First-principles data

Crystal  Space group  Method  Remark  Result
CeIn3  #221  r²SCAN  -  density 7.77 g/cm³; signed distance to the hull of all other phases (positive above) -48 meV per atom; atomisation energy per atom 3.33 eV per atom
V12O29  Pm  r2SCAN+U  -  density 3.38 g/cm³; signed distance to the hull of all other phases (positive above) 24 meV per atom; electronic DOS g(EF) 0.08 per eV per atom
Al4Ir  #65  r²SCAN  -  density 6.10 g/cm³; signed distance to the hull of all other phases (positive above) 72 meV per atom; atomisation energy per atom 4.83 eV per atom; electronic DOS g(EF) 0.23 per eV per atom
Bi2SiTi4  #140  r²SCAN  -  density 7.75 g/cm³
AuLaO3  #57  r²SCAN  -  density 8.44 g/cm³; signed distance to the hull of all other phases (positive above) -58 meV per atom; atomisation energy per atom 5.24 eV per atom
AlAu2Zn  #99  r²SCAN  -  density 12.31 g/cm³; signed distance to the hull of all other phases (positive above) 11 meV per atom; atomisation energy per atom 3.29 eV per atom; electronic DOS g(EF) 0.24 per eV per atom
a-Si29.6Al12.1O20.4N37.9  -  r2SCAN+rVV10  a learned potential made the glass  density 2.905 g/cm³; Young's modulus (Y) 184.234 GPa; average coordination number of the cations 4.060; mean nearest-neighbour bond distance 1.755 Å; formation energy per atom (E_form) -1.727 eV per atom
a-Hf29La10.2O35.9N24.9  -  r2SCAN+rVV10  a learned potential made the glass  density 8.77 g/cm³